triclinic Tl₂PbAuBr₆ in #2
functional: r2SCAN+rVV10
hole mass (at 11° from b): 0.13 m_e
hole mass (at 18° from a): 1.6 m_e
hole mass (at 12° from the normal to the ab plane): 4.6 m_e

triclinic C₁₄H₁₃BrN₂O₂S in #2
functional: r2SCAN+rVV10
hole mass (at 20° from [1−10]): 5.6 m_e
hole mass (at 10° from [01−1]): 9.5 m_e

monoclinic Na₂ZnSi₂O₆ in #15
functional: DFT (r2SCAN)
hole mass (at 10° from [101]): 1.3 m_e
hole mass (at 17° from [10−1]): 4.7 m_e
hole mass (along b): 5.5 m_e

orthorhombic La₂Pr₂O₄Se₃ in #38
functional: DFT (r2SCAN)
hole mass (along a): 0.22 m_e
hole mass (along b): 1.2 m_e
hole mass (along c): 7.8 m_e

trigonal ordered In₀.₅Al₀.₅F₃ in #163
functional: DFT (r2SCAN)
hole mass (in the ab plane): 11 m_e
hole mass (along c): 11 m_e

triclinic ordered Ge₀.₄₃₇₅Si₀.₅₆₂₅ in #1
functional: DFT (r2SCAN)
hole mass (along b): 0.16 m_e
hole mass (along a): 0.30 m_e
hole mass (along c): 0.68 m_e

triclinic Tl₂FePuO₈ in #2
functional: DFT (r2SCAN)
hole mass (at 19° from the normal to the ab plane): 1.9 m_e
hole mass (at 12° from the normal to the ac plane): 12 m_e
hole mass (at 20° from a): 14 m_e

BiGa3(BO3)4 in R32
functional: DFT (r2SCAN)
hole mass (in the ab plane): 1.6 m_e
hole mass (along c): 5.7 m_e